First-principles data

Ag2Ge (space group P-1, No. 2) was studied in SevenNet-l3i5 (machine-learned potential), where its cell volume V (6 atoms) equals 110.2 Å³ and its volume per atom equals 18.37 Å³.
TaRu3Si2 (space group P4/mmm) was studied in r2SCAN, where its cell volume V equals 80.56 Å³ and its number of formula units Z equals 1.
BaIr2B2 (space group I4/mmm, No. 139) was studied in PBEsol, where its cell volume V (10 atoms) equals 172.8 Å³.
Ni3ZnAlSi5 (space group P3m1) was studied in r2SCAN, where its cell volume V (10 atoms) equals 140.6 Å³.
Within mBEEF, Ag5Sn (space group C2, No. 5) is found to have a cell volume V of 218.7 Å³ and a number of formula units Z of 2.
Within r2SCAN, SrRh5Si3 (space group Cmcm, No. 63) is found to have a cell volume V (Z = 4) of 596.9 Å³ and a volume per atom of 16.58 Å³.
Within PET-OMAD-S (machine-learned potential), TiNbC2 (space group P2/m) is found to have a cell volume V (Z = 3) of 125.6 Å³.
Ta3Si2 (space group P4/mbm, No. 127) was studied in r2SCAN, where its cell volume V (10 atoms) equals 156.2 Å³.